Simulation summary

r2SCAN+rVV10 gives Mn3AlAs3 [P4_2/mnm] a unit cell volume of 584.6 Å³, a number of formula units Z of 4 and a volume per atom of 20.88 Å³.
HSEsol gives Sr2As [I4/mmm] a unit-cell volume (Z = 4) of 382.5 Å³ and a volume per atom of 31.88 Å³.